First-principles data

## (100)-oriented Ti2Mo3Si4 surface in P21/c, thickness t = 12.3 Å
AM05 results
remark: doubtful: it includes the strain energy of another functional's geometry
surface energy per unit area: 2.19 J/m²

## (0001)-oriented Hf2AlB6 surface in P6/mmm
DFT-r2SCAN results
surface energy per unit area: 1.43 J/m²

## (100)-oriented orthorhombic beryllium silicon nitride surface, thickness t = 7.5 Å
DFT-r2SCAN results
surface energy per unit area: 2.54 J/m²

## Cs8PdI6 in Fm-3m, (311) surface
r²SCAN+rVV10 results
surface energy per unit area: 0.19 J/m²

## (100)-oriented Sr4Au2N surface in I4/mmm, thickness t = 12.6 Å
MACE-MPA-0 (machine-learned potential) results
surface energy per unit area: 0.35 J/m²

## (11-20)-oriented Ni2AgAl3 surface in P3m1, thickness t = 8.3 Å
DFT-PBEsol results
surface energy per unit area: 1.51 J/m²

## (011)-oriented Ni3RuGe4 surface in Pm, treated as non-magnetic
DFT-r2SCAN results
surface energy per unit area: 1.45 J/m²

## Sc6GeS4 in Cmcm, (130) surface, ending in half a plane of ScGe over Sc
DFT-r2SCAN results
surface energy per unit area: 0.83 J/m²

## (110)-oriented Ir3Sn7 surface in Im-3m, terminated by half a plane of Sn over Ir
DFT-r2SCAN results
surface energy per unit area: 0.89 J/m²

## (321)-oriented Sr2AgSb surface in Fm-3m
r²SCAN+rVV10 results
surface energy per unit area: 0.70 J/m²

## (11-20)-oriented SrCaNiZn surface in R3m, thickness t = 4.2 Å
MACE-MPA-0 (machine-learned potential) results
surface energy per unit area: 0.57 J/m²

## (010)-oriented aeschynite-type calcium metatantalate surface
DFT-r2SCAN results
surface energy per unit area: 1.10 J/m²

## (01-12)-oriented glaserite-type K3YV2O8 surface, terminated by O over KO
DFT-r2SCAN results
surface energy per unit area: 0.51 J/m²

## (001)-oriented SrGa2As2 surface in P2/m
DFT-r2SCAN results
surface energy per unit area: 0.49 J/m²

## ZrTa8Nb2 in C2/m, (001) surface, 7.1 Å film
DFT-PBEsol results
surface energy per unit area: 2.83 J/m²

## Sc3InO2 in Pmmn, (001) surface
r²SCAN+rVV10 results
surface energy per unit area: 1.20 J/m²

## (110)-oriented radium difluoride surface in Fm-3m, thickness t = 9.0 Å
r²SCAN+D4+SOC results
surface energy per unit area: 0.50 J/m²

## Zr4W3Mo3Re2 in P-6m2, (20-21) surface
DFT-r2SCAN results
surface energy per unit area: 2.97 J/m²

## (210)-oriented ScOs2Ga surface in Fm-3m
DFT-r2SCAN results
surface energy per unit area: 1.65 J/m²

## BaAg2MnV2O8 in P-3, (11-20) surface
r²SCAN+U results
surface energy per unit area: 0.72 J/m²

## (110)-oriented lithium zinc antimonide surface in F-43m
DFT-r2SCAN results
surface energy per unit area: 0.42 J/m²

## (102)-oriented YCu2Sn2 surface in P4/nmm, terminated by Cu over Y
DFT-r2SCAN results
surface energy per unit area: 0.85 J/m²

## Ni4N in Pm-3m, (111) surface, ending in half a plane of N over 4 Ni
DFT-r2SCAN results
surface energy per unit area: 1.86 J/m²

## (114)-oriented Be2SnSiP4 surface in I-4
DFT-r2SCAN results
remark: may be polar
surface energy per unit area: 1.19 J/m²